DFT results

r2SCAN meta-GGA run on NiPdS2 [P-4m2] finished: nearest-neighbour bond length d(Ni–S) = 2.20 angstrom, nearest-neighbour bond length d(Pd–S) = 2.32 angstrom
r2SCAN meta-GGA run on scheelite-type PbMoO4 finished: nearest-neighbour bond length d(Mo–O) = 1.78 angstrom, nearest-neighbour bond length d(Pb–O) = 2.61 angstrom
r2SCAN meta-GGA run on Nb2Pd4Pt [C2/m] finished: nearest-neighbour bond length d(Nb–Pt) = 2.72 angstrom, nearest-neighbour Pd–Pd distance = 2.73 angstrom, nearest-neighbour bond length d(Nb–Pd) = 2.75 angstrom
r²SCAN+rVV10 run on CuInTeS [R3m] finished: nearest-neighbour bond length d(Cu–S) = 2.30 angstrom, nearest-neighbour bond length d(Cu–Te) = 2.52 angstrom, nearest-neighbour bond length d(In–S) = 2.61 angstrom
r²SCAN+rVV10 run on Rb3ScSb2Se6 [C2/m] finished: nearest-neighbour bond length d(Sc–Se) = 2.75 angstrom, nearest-neighbour bond length d(Sb–Se) = 2.88 angstrom, nearest-neighbour bond length d(Rb–Se) = 3.36 angstrom
r2SCAN meta-GGA run on Ac(OH)2Cl [Pnma] finished: nearest-neighbour bond length d(O–H) = 0.97 angstrom, nearest-neighbour bond length d(Ac–O) = 2.54 angstrom, nearest-neighbour bond length d(H–Cl) = 2.62 angstrom
r2SCAN meta-GGA run on Mg15ZnO16 [P4/mmm] finished: nearest-neighbour bond length d(Mg–O) = 2.08 angstrom, nearest-neighbour bond length d(Zn–O) = 2.13 angstrom
r2SCAN meta-GGA run on Y10RuGa3 [P63/mmc] finished: nearest-neighbour bond length d(Y–Ru) = 2.76 angstrom, nearest-neighbour bond length d(Y–Ga) = 3.09 angstrom
r2SCAN meta-GGA run on meisserite (Na5UO2(HSO4)(SO4)3·H2O) finished: nearest-neighbour bond length d(H–O) = 0.97 angstrom, nearest-neighbour bond length d(S–O) = 1.45 angstrom, nearest-neighbour bond length d(U–O) = 1.78 angstrom, nearest-neighbour bond length d(Na–O) = 2.26 angstrom
r2SCAN meta-GGA run on Y4W2Zn3C3 [C2/c] finished: nearest-neighbour bond length d(W–C) = 2.07 angstrom, nearest-neighbour Zn–Zn distance = 2.44 angstrom, nearest-neighbour bond length d(Y–C) = 2.50 angstrom
r2SCAN meta-GGA run on Cu15InAl4 [P4/mmm] finished: nearest-neighbour bond length d(Cu–Al) = 2.56 angstrom, nearest-neighbour Cu–Cu distance = 2.56 angstrom, nearest-neighbour bond length d(Cu–In) = 2.61 angstrom
r2SCAN meta-GGA run on UCo6Ge6 [P6/mmm] finished: nearest-neighbour Ge–Ge distance = 2.39 angstrom, nearest-neighbour bond length d(Co–Ge) = 2.43 angstrom, nearest-neighbour bond length d(U–Ge) = 2.71 angstrom